Compound & Symmetry & System & Functional & Result \\
\hline
Li2BaTiO4 & I-42m, #121 & under uniaxial strain of +0.75% in the [001] direction & GLLB-SC & theoretical band gap 7.16 eV \\
La2ScAl3 & R-3m & - & r2SCAN meta-GGA & electrons per atom (filled shells, Al 3p) 2.2; band centre from the Fermi level (filled shells, Al 3p) -2.08 eV \\